Calculated properties

MoMg2O5 (C2); DFT-HSE06; calculated Eg (direct) 4.028 eV
WTe7O24 (R-3); DFT-r2SCAN; calculated E_gap 2.04 eV
La2Ti2O7 (Cmc21); r2SCAN+rVV10; shear modulus of elasticity 76 GPa; E 196 GPa
AuRb2IBr6 (P21/c); r2SCAN+rVV10; electric field gradient (EFG) Vzz at rubidium nuclei 1.05 ×10²¹ V/m²; Rb-site field-gradient asymmetry parameter 0.84; Rb NQCC (absolute value) 3.38 MHz; highest-frequency Rb NQR line 1.88 MHz; electric field gradient (EFG) Vzz at iodine nuclei 166 ×10²¹ V/m²; I-site field-gradient asymmetry parameter 0.02
AuSCl (P21/c); rev-vdW-DF2; cell volume per atom 24.9 Å³/atom
TaInS2 (P-6m2), (10-13) surface, Ta termination above InS2; DFT-r2SCAN; vacuum work function 4.68 eV
iridium triarsenide (Im-3), hole carriers; r2SCAN + SOC (remark: The undoped crystal's own electrons and holes change the coefficient by 10 μV/K or more up to 10¹⁸ per cm³ at 600 K and up to 10¹⁸ at 900 K, and the second set's often at heavier doping and lower temperature too. Those values hang on the gap, and on giving electrons and holes the same relaxation time. r2SCAN usually makes a gap too narrow. HSE06 gives these bands a gap of 0.78 eV); thermoelectric power (TEP) at 300 K with doping of 1e+18 per cubic centimetre 170 uV/K; thermoelectric power (TEP) at 300 K with doping of 1e+19 per cubic centimetre 59 uV/K
Sn3Mn3Te2O16 (Cm); r2SCAN+U; Mn 3d orbital occupancy per atom 5.0; Mn 3d-band center vs. VBM (occupied states) -3.96 eV; Sn 5s orbital occupancy per atom 0.6; Sn 5s-band center vs. VBM (occupied states) -8.10 eV; Sn 5p orbital occupancy per atom 0.9; Sn 5p-band center vs. VBM (occupied states) -5.72 eV
Sr2Au5Ga4 (Fmmm); DFT-r2SCAN; average QTAIM atomic volume of Sr 20.2 Å3; average QTAIM atomic volume of Au 26.2 Å3; average QTAIM atomic volume of Ga 17.1 Å3
KSi2N3 (Cmc21); DFT-r2SCAN; C44 137 GPa; C55 93.2 GPa; C66 111 GPa
Al3Pd4Sc (R-3m); DFT-r2SCAN; avg. Bader charge (Sc) 1.64 e; avg. Bader charge (Pd) -1.62 e; avg. Bader charge (Al) 1.61 e
Nb2WC3 (Cm); DFT-r2SCAN; average Nb-site bond length (6 nearest neighbors) 2.262 Å
Ga2Ca5Si (I4/mcm); DFT-r2SCAN; density of states at the Fermi level 0.63 per eV per atom
PdZr3O (Cmcm); DFT-r2SCAN; reflectivity (450 nm) 54 %; reflectivity (550 nm) 58 %; reflectivity (633 nm) 58 %; reflectivity (650 nm) 58 %
Hf2AgTeO8 (Cmmm); DFT-r2SCAN; vibrational free energy at 50 K 66 meV per atom; vibrational free energy at 100 K 64 meV per atom; vibrational free energy at 200 K 55 meV per atom; vibrational free energy at 298 K 38 meV per atom; vibrational free energy at 600 K -51 meV per atom; vibrational free energy at 1000 K -224 meV per atom
MoW2Se2S4 (P3m1); r2SCAN+rVV10 and r2SCAN; valence-band Fröhlich constant 0.017; hole polaron stabilization energy 0.64 meV; h⁺ polaron eff. mass 0.83 m_e
ZrTa2Fe3 (P4/mmm); DFT-r2SCAN; cell volume per atom 14.9 Å³/atom
CrPSeS3 (C2/m); r2SCAN+rVV10 and PBEsol+U; maximum polar-mode LO frequency ωLO 615 cm⁻¹
SnCrLaCaO6 (Pc); r2SCAN+U; bulk modulus B 177 GPa
C11H15N3O6S (P21); r2SCAN+rVV10; average QTAIM atomic volume of C 7.4 Å3; average QTAIM atomic volume of H 5.4 Å3; average QTAIM atomic volume of O 16.9 Å3; average QTAIM atomic volume of N 12.9 Å3; average QTAIM atomic volume of S 6.8 Å3
Y4SnSbS2 (P2/m); PET-OMAD-S (machine-learned potential); bulk modulus B 74 GPa
Al2InAs3 (Cc), vacant As site (Va_{As}), at (0.14, 0.09, 0.39) on Wyckoff site 4a, growth optimized to form this defect; r2SCAN+rVV10 with HSE06 band edges; defect formation energy at the valence band maximum (q = +3) 1.91 eV; defect formation energy at the valence band maximum (q = +2) 2.01 eV; defect formation energy at the valence band maximum (q = +1) 1.73 eV; defect formation energy at the valence band maximum (q = 0) 2.69 eV; defect formation energy at the valence band maximum (q = -1) 3.68 eV; defect formation energy at the valence band maximum (q = -2) 5.62 eV
InCuAgAu (P3m1), (11-20) surface, 6.0 Å slab; DFT-PBEsol; vacuum work function 4.52 eV
Ag2PTeSe4 (P1); r2SCAN+rVV10; C44 16.3 GPa; C55 10.4 GPa; C66 14.8 GPa; C14 9.0 GPa; C15 6.3 GPa; C16 -4.9 GPa